Simulation summary

intermetallic LaTaFeSn<sub>2</sub> (Cmmm), periodic 2/2 multilayer by r2SCAN meta-GGA → Fe–neighbour distance averaged over the 8 closest atoms 2.879 angstrom